Task: estimate the a fit to the RPA's screening (on r2SCAN's bands) result for BaO7W2 [C2/c].
Answer: screening wave vector 1.38 Å⁻¹

Task: estimate the SevenNet-l3i5 (machine-learned potential) result for Au2Mo3 [I4/mmm].
Answer: bulk modulus K 198 GPa

Task: estimate the GW (G₀W₀@r2SCAN) result for Ag2HO4P [P3112].
Answer: calculated lowest direct bandgap 3.76 eV, quasi-particle pole strength at the valence band top 0.77, spectral weight of the quasiparticle peak at the CBM 0.82, calculated E_g (with SOC) 3.49 eV and calculated smallest direct gap including spin–orbit coupling (SOC) 3.72 eV

Q: What does r²SCAN give for AgMgSc [Pnma]?
A: The scandium electric field gradient (V_zz) is 1.81 ×10²¹ V/m², the Sc quadrupolar asymmetry parameter η_Q is 0.71, the absolute value of eQV_zz/h at the scandium nucleus is 9.65 MHz, the highest-frequency Sc NQR line is 1.96 MHz, the magnesium electric field gradient (V_zz) is 1.02 ×10²¹ V/m² and the Mg quadrupolar asymmetry parameter η_Q is 0.47.

Q: What does r2SCAN+U+rVV10 give for CrBr2 [C2/m]?
A: The E above hull is 0.0 meV per atom and the ρ is 4.39 g/cm^3.
Experimentally, CrBr2 (C2/m) has a density of 4.36 g/cm³ (monoclinic).

Task: estimate the r2SCAN+rVV10 result for an AlAs(110)/AlInP2(100) [zincblende (110)] junction, coincidence cell 3 (remark: this method missed its lab check).
Answer: valence band offset E_v(AlAs) − E_v(AlInP2) 0.05 eV and conduction band offset E_c(AlAs) − E_c(AlInP2) -0.08 eV

Task: estimate the HSE result for La2MgO6Pd [R-3].
Answer: calculated band gap 3.52 eV

Q: What does r²SCAN give for Sr2CdRuO6 [C2/m]?
A: The calculated band gap is 0.00 eV.

Task: estimate the r²SCAN result for PdSc3Si2 [Pnma].
Answer: total magnetic moment per atom 0.08 μ_B/atom

Q: What does HSE give for a Sr_Ag center in alpha-AgMgSb (site 8e at 0.28 0.28 0.25) (remark: further charges may be stable)?
A: The ε(+/0) − E_v is 0.30 eV and the E_c − ε(+/0) is 0.00 eV.

Q: What does HSE06+D3(BJ) give for ordered Zr0.5Ti0.5S2 [P2/m]?
A: The calculated lowest direct bandgap is 1.007 eV.

Task: estimate the MACE-MPA-0 (machine-learned potential) result for TaFeRh2 [P4/mmm] (on the lattice of TaRuRh2).
Answer: minimum optical phonon frequency ω_min at the Γ point (imaginary modes negative) 93.23 cm-1

Q: What does GGA-PBEsol give for AgInSeTe [I212121]?
A: The shear modulus (VRH average) is 14.09 GPa, the VRH Young's modulus is 38.51 GPa, the ν_VRH is 0.367, the longitudinal acoustic velocity (polycrystalline average) is 3.362 km/s, the v_t (polycrystal) is 1.542 km/s and the Θ_D (elastic) is 166.3 K.

Task: estimate the r²SCAN result for Ca4SbAsO [I4mm].
Answer: Sb 5s electron count per atom (filled states) 1.8, centre of gravity of the occupied Sb 5s states with respect to the top of the valence band -8.29 eV, Sb 5p electron count per atom (filled states) 5.0, centre of gravity of the occupied Sb 5p states with respect to the top of the valence band -1.35 eV, As 4s electron count per atom (filled states) 1.8 and centre of gravity of the occupied As 4s states with respect to the top of the valence band -9.46 eV

Task: estimate the DD-RSH-CAM result for Te vacancy in AgCuZnSiTe4 [I-4].
Answer: ε(0/−) − E_v 1.06 eV, E_c − ε(0/−) 0.10 eV, ε(−/2−) − E_v 1.07 eV and E_c − ε(−/2−) 0.09 eV

Task: estimate the r²SCAN result for C2SZr3 [P63/mmc].
Answer: interband ε_2 at 3 eV 5.9 and interband ε_2 at 5 eV 9.1

Task: estimate the r²SCAN result for Ho2Re3Si5 [P4/mnc].
Answer: shear modulus G 96.7 GPa, tensile modulus 246 GPa, Poisson's ratio ν 0.27, ρ 10.4 g/cm^3, bulk modulus 177 GPa and Ranganathan–Ostoja-Starzewski anisotropy index 0.12

Q: What does HSE give for a Fe_Ni center in CoNi2Pt [P4/mmm] (25% Fe) (remark: doubtful: the cell isn't fully relaxed)?
A: The density of states N(E) averaged over approximately E_F ± 0.4 eV is 0.275 states/eV per atom, the spin polarization around the Fermi energy is -39.26 %, the total spin magnetic moment of the cell is 10.93 μB and the largest local magnetic moment (spin contribution) is 3.511 μB.

Task: estimate the r2SCAN with HSE06 band edges result for an Al_Si center in O4SiZr [I41/amd] (in the growth that favours it most) (remark: further charges may be stable).
Answer: midgap formation energy 0.07 eV

Q: What does PET-OMat-S (machine-learned potential) give for CCd2Sc2 [R-3m]?
A: The minimum optical phonon frequency ω_min at the Γ point (imaginary modes negative) is 43.60 cm-1.

Q: What does vdW-DF-C09 give for Pd2Pt2Al [C2/m]?
A: The density of states N(E) averaged over approximately E_F ± 0.2 eV is 0.777 states/eV per atom.

Q: What does r2SCAN+rVV10 give for Fm-3m Li2O(111) on P-3m1 SrMg2As2(0001)?
A: The work of separation is 0.631 J m-2, the shortest nearest-neighbour distance across the interface is 2.10 Å and the dipole potential step across the interface is -1.69 eV.

Task: estimate the r²SCAN result for HfPPt5 [P4/mmm].
Answer: mean atomic volume 15.8 Å³/atom

Task: estimate the GGA-PBEsol result for Pb3Se3SnTe [R3m] (-2% biaxial strain in the (0001) plane).
Answer: minimum optical phonon frequency ω_min at the Γ point (imaginary modes negative) 40.37 cm-1